Simulation summary

compound & symmetry & case & functional & remark & highest phonon wavenumber at q = 0 (without LO–TO splitting) [1/cm] \\
\hline
Zn$_{4}$Ag$_{2}$Rh & I4/mmm, no. 139 & - & DFT (PBEsol) & without LO-TO splitting & 242 \\
C49 HfSi$_{2}$ & Cmcm, no. 63 & - & DFT (r2SCAN) & without LO-TO splitting & 456 \\
MgPbSSe & C2/m, no. 12 & - & SevenNet-0 (machine-learned potential) & without LO-TO splitting & 228 \\
Ni$_{4}$PtCo$_{2}$Fe & Pmmm, no. 47 & - & PET-OMat-S (machine-learned potential) & without LO-TO splitting & 261 \\
AuKS & Pnma, no. 62 & - & DFT (PBEsol) & without LO-TO splitting & 342 \\
MgCd$_{4}$SeTe$_{4}$ & I$\bar{4}$m2, no. 119 & - & hybrid DFT (HSE06) & without LO-TO splitting & 275 \\
MnAg$_{2}$GeS$_{4}$ & I$\bar{4}$, no. 82 & - & DFT (r2SCAN) & without LO-TO splitting & 368 \\
Sn$_{2}$PbCdTe$_{4}$ & P2/m, no. 10 & - & DFT (PBEsol) & without LO-TO splitting & 118 \\
YGe$_{2}$ & P6/mmm, no. 191 & - & DFT (PBEsol) & without LO-TO splitting & 212 \\
GaScHf$_{6}$N & P3m1, no. 156 & - & PET-OMat-S (machine-learned potential) & without LO-TO splitting & 489 \\
U2N2Se & P-3m1 & - & DFT (PBEsol) & without LO-TO splitting & 424 \\
2H-WTe$_{2}$ & - & +1% uniaxial deformation along [0001] & rev-vdW-DF2 & without LO-TO splitting & 239 \\
AlB3P2As2 & P3m1 & -2% biaxial strain in the (0001) plane & PET-OMat-S (machine-learned potential) & without LO-TO splitting & 733 \\
VCsS$_{2}$ & C2/c, no. 15 & - & r2SCAN+rVV10 & without LO-TO splitting & 469 \\
Y2SiMoO8 & I-4 & -1.2% biaxial strain in the (001) plane & r2SCAN+D3(BJ)-ATM & without LO-TO splitting & 911 \\
Pt$_{3}$Ni & Pmmm, no. 47 & - & DFT (PBEsol) & without LO-TO splitting & 213 \\
Zn$_{2}$CuAu & Pmmn, no. 59 & under biaxial strain of -2.4% in the (001) plane & PET-OMat-S (machine-learned potential) & without LO-TO splitting & 213 \\
C$_{3}$S$_{2}$ & Cmce, no. 64 & under 2 GPa & DFT (LDA) & without LO-TO splitting & 2165 \\
MgBe2Te3 & Cc & - & DFT (PBEsol) & without LO-TO splitting & 467 \\
Ga$_{4}$NP$_{2}$Bi & R3m, no. 160 & - & SevenNet-l3i5 (machine-learned potential) & doubtful: it relaxed to a cell whose proportions differ from the given one's by over 8%; without LO-TO splitting & 424 \\
SnSi$_{2}$O$_{6}$ & C2/c, no. 15 & - & DFT (r2SCAN) & without LO-TO splitting & 1121 \\
LuCoIrGe2 & I-4m2 & +0.75% biaxial strain in the (001) plane & DFT (PBEsol) & without LO-TO splitting & 306 \\
NbSe$_{3}$ & P2$_{1}$/m, no. 11 & - & r2SCAN+rVV10 & without LO-TO splitting & 315 \\
Co$_{5}$Ni$_{2}$Pt$_{2}$Ru & P4mm, no. 99 & - & PET-OMat-S (machine-learned potential) & without LO-TO splitting & 241 \\